Simulation summary

Within the Bethe-Salpeter equation (on r2SCAN's bands), ordered K0.5Na0.5Cl (space group R-3m) is found to have a S_1 exciton binding energy (BSE) of 1.068 eV, an E(first bright exciton) − E(S_1) of 0.000 meV, an energy of the first non-dark singlet exciton relative to the lowest singlet of 0.000 meV, a total oscillator strength of the first bright excitonic transition of 3.72 per nm³, a f_osc (first bright exciton, optimal polarization) of 11.2 per nm³ and a singlet–triplet exchange splitting of the lowest exciton of 147.2 meV.